Computed values

crystal; symmetry; system; method; remark; result
ZnSrSbF; P4/nmm; -; HSE06+SOC; -; "undoped conductivity σ along lattice vector a divided by scattering time τ at 300 K 0.0040 ×10¹⁸ per Ω m s; undoped conductivity σ along lattice vector a divided by scattering time τ at 600 K 0.31 ×10¹⁸ per Ω m s; undoped conductivity σ along lattice vector a divided by scattering time τ at 900 K 1.7 ×10¹⁸ per Ω m s; σc/τ (undoped, 300 K) 6.8e-05 ×10¹⁸ per Ω m s; σc/τ (undoped, 600 K) 0.0032 ×10¹⁸ per Ω m s; σc/τ (undoped, 900 K) 0.012 ×10¹⁸ per Ω m s"
MgCaSrAsP; Cmc21; n-type carriers; HSE06+SOC; -; "900 K Seebeck coefficient when doped to 1e+18 carriers per cubic centimeter -546 uV/K; 900 K Seebeck coefficient when doped to 1e+19 carriers per cubic centimeter -350 uV/K; 900 K Seebeck coefficient when doped to 1e+20 carriers per cubic centimeter -171 uV/K; 900 K Seebeck coefficient when doped to 1e+21 carriers per cubic centimeter -76 uV/K"
pyrochlore Mn2Sb2O7; -; -; r2SCAN+U; -; "maximum spin moment within an atomic sphere 4.31 μ_B; E(best non-AM order) − E(best AM order) -0.7 meV per magnetic atom"
rubidium scandium protactinium sulfide (Rb3Sc3PaS8); R-3m; -; r2SCAN+rVV10; -; "formation energy relative to the convex hull 13 meV/atom; atomisation energy per atom 5.11 eV per atom; D_calc 3.71 g/cm³; E_form (SOC) -2.000 eV per atom"
strontium copper oxide (SrCu2O2); I41/amd; -; DFT-r2SCAN; -; "Sr-site Vzz -8.08 ×10²¹ V/m²; EFG asymmetry parameter η at the Sr site 0.00; magnitude of the Sr quadrupole coupling constant 59.6 MHz; highest ν_NQR(Sr) 9.93 MHz; Cu-site Vzz -9.76 ×10²¹ V/m²; EFG asymmetry parameter η at the Cu site 0.51"
corundum Al2O3; -; diffusion of interstitial sulfur, q = +2; RPA+ on HSE06's orbitals; this method missed its lab check; energy barrier for migration in three dimensions 2.32 eV
Sc2Al intermetallic; P63/mmc; (10-12) surface plane; DFT-r2SCAN; -; work function 3.66 eV
CaIr2Al2; P4/mbm; 193Ir Mössbauer spectrum; DFT-r2SCAN; -; δ(Ir) relative to metallic Ir 0.40 mm/s
YAP (AlYO3); -; vacant yttrium site (Va_Y); r2SCAN with HSE06 band edges; -; "zero-phonon line (ZPL) for electron capture at q = -2 5.28 eV; Franck–Condon relaxation energy on electron trapping by the -2 charge state 1.23 eV; mean phonon energy ħω for electron capture at q = -2 66 meV; Huang–Rhys factor S (lower bound, electron capture, q = -2) 18.6; classical CC-diagram barrier to nonradiative electron trapping by a defect of charge -2 3.33 eV; peak photon energy emitted if electron capture by the -2 charge state is radiative 4.05 eV"
strontium nickel hafnium sulfide (SrNiHfS3); P21/m; -; DFT-r2SCAN; -; bulk modulus B 75.7 GPa
barium indium tantalum oxide (Ba4InTaO8); Cmmm; n-type carriers; r2SCAN+SOC; -; largest ratio of power factor to scattering time at 300 K with a thermopower of at least 100 μV/K in magnitude 6.8 ×10¹⁰ W/(m K² s)
lanthanum actinium chromium oxide (LaAcCr2O8); I-4m2; -; r2SCAN+U; -; "mh (∥ ab) 4.3 m_0; c-axis hole mass mh,c 4.8 m_0"